| Crystal | Space group | Theory | Result |
|---|---|---|---|
| C₈H₈N₂O₂ | P-1, no. 2 | r2SCAN+rVV10 | nearest-neighbour C–H distance 1.08 angstrom; nearest-neighbour O–N distance 1.24 angstrom; N–N nearest-neighbor distance 1.34 angstrom; C–C nearest-neighbor distance 1.38 angstrom |
| CaPdGe₃ | P2/m, no. 10 | r2SCAN meta-GGA | mean atoms-in-molecules (AIM) basin volume for Ca 14.0 Å³; mean atoms-in-molecules (AIM) basin volume for Pd 21.7 Å³; mean atoms-in-molecules (AIM) basin volume for Ge 21.7 Å³ |